First-principles data

1. triclinic C12H13CdI2N5 (P-1, #2): r2SCAN+rVV10 Cd 4d electron count per atom (filled states) 10, centroid of the occupied Cd 4d PDOS (E_VBM = 0) -7.37 eV, C 2p electron count per atom (filled states) 2.8, centroid of the occupied C 2p PDOS (E_VBM = 0) -5.37 eV, N 2p electron count per atom (filled states) 3.2, centroid of the occupied N 2p PDOS (E_VBM = 0) -5.47 eV
2. trigonal TiMoS2Se2 (P3m1, #156), [11-20] axis strained uniaxially by -1.5%: rVV10 electronic density of states near the Fermi level (within about 0.2 eV) 0.291 states/eV per atom, E_strain 2.041 meV atom⁻¹, uniaxial stress σ (positive in tension) -2.075 GPa
3. tetragonal In2GeTe(1 1 0) (I-42d, #122): r2SCAN+rVV10 valence band maximum below the vacuum level 4.81 eV
4. AgSbS (C2/m), at 4.5 GPa: HSE06 hybrid DFT average volume per atom 22.0 A^3/atom
5. tetragonal silver cadmium aluminum sulfide (AgCd2AlS4) (I-42m, #121): derived from AMSET without the carriers' screening of phonons (r2SCAN's bands fitted to HSE06's, with spin-orbit coupling), and from the phonons' Boltzmann equation (r2SCAN) peak n-type ZT at 600 K with the lattice thermal conductivity scaled from 300 K 0.193
6. BaNiRuGe2 (I-4m2): r2SCAN+rVV10 formation enthalpy -0.52 eV/atom
7. Cu2RhSe4 (P2/m): r2SCAN meta-GGA reflectivity (450 nm) 45 %, reflectivity (550 nm) 43 %, reflectivity (633 nm) 39 %, reflectivity (650 nm) 39 %
8. tetragonal intermetallic ZrAgGa2 (P4/mmm, #123), under an applied pressure of 3 GPa: DFT (PBEsol) electronic density of states near the Fermi level (within about 0.2 eV) 0.348 states/eV per atom, mean magnitude of the group velocity on the Fermi surface 6.365 10⁵ m/s
9. tetragonal intermetallic PdPtGa4 (P4/mmm, #123): r2SCAN meta-GGA Fermi-level DOS projected onto Pd 4d orbitals (per eV per Pd atom) 0.18, Fermi-level DOS projected onto Pt 5d orbitals (per eV per Pt atom) 0.23, Fermi-level DOS projected onto Ga 4s orbitals (per eV per Ga atom) 0.073, Fermi-level DOS projected onto Ga 4p orbitals (per eV per Ga atom) 0.32
10. orthorhombic titanium gallium nitride (Ti4GaN2) (Cmcm, #63): the RPA on the rivals' mixture (on r2SCAN's orbitals) RPA energy relative to competing phases 36 meV atom⁻¹
11. monoclinic Li2B6O9F2 (Cc, #9): r2SCAN meta-GGA largest longitudinal piezoelectric stress constant 0.36 C/m², maximum thickness-mode electromechanical coupling coefficient k_t² 3.5 %, highest thickness-shear piezoelectric coupling K² 4.3 %, maximum effective transverse piezoelectric stress constant of a clamped thin film 0.34 C/m²
12. glassy Co-B-Ga-C (29 at.% B, 7 at.% Ga and 5 at.% C, balance Co): r2SCAN meta-GGA (remark: a learned potential made the glass) vibrational specific heat (harmonic, T = 500 K) 0.530 J/(g K), vibrational specific heat (harmonic, T = 600 K) 0.543 J/(g K)